Calculated properties

Formula  Space group  Method  Formation energy [eV per atom]  measured
MgTi2O5  P21  r²SCAN  -3.27  MgTi2O5 (Cmcm): formation enthalpy = -3.251 eV/atom (298 K, solution calorimetry)
Ba4Rh3C5  C2/m  r²SCAN  -0.21  -
tetragonal Ag-Sn compound Ag3Sn  I4/mmm, #139  PBEsol  -0.03  Ag3Sn (Pmmn): formation enthalpy = -16.8 kJ/mol (298 K)
cubic NbIrSi (niobium iridium silicide)  F-43m, #216  r²SCAN  -0.86  -
hexagonal Eu3O3S4V2  P6_3, #173  r²SCAN  -2.41  -
hexagonal Y-Zn-In compound Y6ZnIn2  P-62m, #189  r²SCAN  -0.43  -
C14 LaOs2  -  r2SCAN+D4  -0.06  -
cubic UO (uranium oxide)  Fm-3m, #225  PBE0  -2.66  -
tetragonal Ca-Au-Cd compound CaAuCd3  I4mm, #107  PET-OMat-S (machine-learned potential)  -0.36  -
rhombohedral Ba2BiAlO6 (barium bismuth aluminum oxide)  R-3m, #166  r²SCAN  -2.42  -
tetragonal INdO  P4/nmm, #129  r2SCAN+D3(BJ)  -3.12  -
tetragonal Ta-Fe-Ni compound Ta2FeNi9  P4/mmm, #123  r²SCAN  -0.20  -